Computed values

compound  symmetry  theory  longitudinal acoustic velocity (polycrystalline average) [km/s]  polycrystalline transverse sound velocity [km/s]  θ_D from elastic constants [K]
HgIn₂Se₂Te₂  P2  HSE12  2.933  1.631  169.1